We ran r2SCAN on Ba1 Pt3 Si1 (P4mm) and found that its volume of the conventional unit cell (5 atoms) is 98.65 Å³. We ran r2SCAN+D3(BJ) on In2 S3 (Cm) and found that its unit cell volume is 227.7 Å³, its number of formula units Z is 2 and its volume per atom is 22.77 Å³. We ran vdW-DF-C09 on Al4BP5 (Cm) and found that its unit cell volume is 376.4 Å³ and its number of formula units Z is 2. When Au3 Ba2 In4 Pd1 (P-4m2) is calculated with r2SCAN, the conventional cell volume is 259.8 Å³, the number of atoms in the cell is 10 and the volume per atom is 25.98 Å³. When W2NbIr (Ama2) is calculated with PBEsol, the cell volume V (Z = 4) is 252.1 Å³. When As1 Sb1 (Pnma) is calculated with r2SCAN, the cell volume is 229.1 Å³ and the number of atoms in the cell is 8. We ran r2SCAN+U on Mn2 O6 Ti1 (P21) and found that its unit cell volume is 176.6 Å³, its number of atoms in the cell is 18 and its volume per atom is 9.810 Å³. We ran PBEsol on Hg2 S4 Se1 Zn3 (I-4m2) and found that its cell volume is 443.1 Å³, its number of formula units Z is 2 and its volume per atom is 22.16 Å³.